Simulation summary

Calculations on N2 Nb1 Y1 (No. 166) with PBEsol+DMFT yield an electronic heat capacity coefficient γ of 4.096 mJ/(mol K²). Calculations on FeCo5Te6 (R-3) with PBEsol+DMFT yield an electronic heat capacity coefficient γ of 37.55 mJ/(mol K²). With PBEsol+DMFT, we obtain for 1T-PdSe2 an electronic heat capacity coefficient γ of 3.027 mJ/(mol K²). With PBEsol+DMFT, we obtain for the Cu1 Ni1 P2 Sr1 (100) surface (No. 119) (t_film = 6.0 Å) an electronic heat capacity coefficient γ of 9.000 mJ/(mol K²). With PBEsol+DMFT, we obtain for Ga2 Hf2 Nb1 (No. 127) an electronic heat capacity coefficient γ of 10.975 mJ/(mol K²). Calculations on Co4 Ge6 Hf1 (No. 121) with PBEsol+DMFT yield an electronic heat capacity coefficient γ of 16.42 mJ/(mol K²). Calculations on Cr1 Rh1 Te1 (No. 63) (pressure: 4 GPa) with PBEsol+DMFT yield an electronic heat capacity coefficient γ of 4.662 mJ/(mol K²). With PBEsol+DMFT, we obtain for ScCdNi4 (F-43m) an electronic heat capacity coefficient γ of 13.962 mJ/(mol K²). Calculations on fcc Pd (+0.8% [111] uniaxial strain) with PBEsol+DMFT yield an electronic heat capacity coefficient γ of 6.794 mJ/(mol K²). Measurements on unstrained Pd (Fm-3m) find a Sommerfeld coefficient of 9.4 mJ/(mol K²). Calculations on ordered Zr0.5Ti0.5As (No. 186) with PBEsol+DMFT yield an electronic heat capacity coefficient γ of 2.234 mJ/(mol K²). Calculations on Ag1 Co1 In1 Pd1 (No. 47) (shear strain of +1.5% between the [001] and [010] directions) with PBEsol+DMFT yield an electronic heat capacity coefficient γ of 129.68 mJ/(mol K²). With PBEsol+DMFT, we obtain for Ag3 Ni1 (No. 194) an electronic heat capacity coefficient γ of 10.224 mJ/(mol K²).